Calculated properties

Calculations on FrKNaBi in P-3m1 with PET-MAD-S 1.6 (machine-learned potential) yield a volume of the conventional unit cell of 366.9 Å³ and a number of formula units Z of 2.

Calculations on monoclinic Ti$_3$SeS$_2$ in Cm, no. 8 with PET-MAD-S 1.6 (machine-learned potential) yield a volume of the conventional unit cell of 187.8 Å³, a number of formula units Z of 2 and a volume per atom of 15.65 Å³.